DFT results

r2SCAN+rVV10 predicts that BrI₅PaRb₂ [I4mm, no. 107] has an electron band mass of 16.00 mₑ.

r²SCAN predicts that CaGa2Se2Te2 [Cccm] has an electron band mass of 0.34 mₑ.

r²SCAN predicts that InS₅Sr₂Y [Cmc2₁, no. 36] has an electron band mass of 0.41 mₑ.

r2SCAN+rVV10 gives K₂S₃Tl₂ [C2/m, no. 12] an electron band mass of 0.69 mₑ.

r²SCAN gives La₂O₂Te [P6₃/mmc, no. 194] an electron band mass of 0.77 mₑ.

r²SCAN gives SrPtF6 [R-3m] an electron band mass of 2.30 mₑ.

r2SCAN+rVV10 predicts that C₈H₁₆Ba₂O₁₄ [P1̄, no. 2] has an electron band mass of 10.00 mₑ.

LDA gives rock-salt BaO [Fm3̄m, no. 225] (+3% shear strain between [001] and [110]) (remark: doubtful) an electron band mass of 0.46 mₑ. Experimentally, unstrained BaO (phase not stated) has an electron mass of 0.59 m_e (600 K, Hall mobility).

TASK predicts that C₃₈H₂₂ [P2₁/c, no. 14] (at 1 GPa) (remark: doubtful) has an electron band mass of 3.28 mₑ.

EV93 gives BaH₅RhSr [Imm2, no. 44] (+2.4% uniaxial strain along [100], other dimensions held) an electron band mass of 0.80 mₑ.

r2SCAN+U gives MnO₆SnZr [P4₂nm, no. 102] an electron band mass of 1.10 mₑ.

r2SCAN+rVV10 gives KZnSb [P-6m2] an electron band mass of 0.47 mₑ.

r2SCAN+U predicts that Al₄Ni₁₃O₂₈Sb₂Si₂ [C2/m, no. 12] has an electron band mass of 3.10 mₑ.

r2SCAN+D4 predicts that AlCa₂In₃O₈ [Pm, no. 6] has an electron band mass of 0.34 mₑ.

r²SCAN predicts that Ag3Sn2Ge3P6 [I-43m] has an electron band mass of 0.24 mₑ.

r²SCAN predicts that InLiO₈W₂ [C2/c, no. 15] has an electron band mass of 2.40 mₑ.

r2SCAN+U predicts that HfMnO₆Sr₂ [C2/m, no. 12] has an electron band mass of 0.69 mₑ.

GAM predicts that AlH₄Na [Cmcm, no. 63] has an electron band mass of 0.90 mₑ.

r2SCAN+D3(BJ) gives BaMgS2O8 [R-3] an electron band mass of 0.50 mₑ.

r2SCAN, without spin-orbit coupling, over all directions predicts that Mg₃S₄Zn [P4̄3m, no. 215] has an electron band mass of 0.27 mₑ.

GGA-PBEsol predicts that Al₇As₂PSb₄ [R3m, no. 160] (at 4 GPa) (remark: doubtful) has an electron band mass of 0.34 mₑ.

LDA gives MgPbSe₂ [Pmn2₁, no. 31] an electron band mass of 0.39 mₑ.

r2SCAN+rVV10 predicts that C₁₂H₁₀Cl₂N₂S₂ [Cc, no. 9] has an electron band mass of 13.00 mₑ.

r2SCAN+rVV10 gives C21H15ClO2S [P-1] an electron band mass of 8.30 mₑ.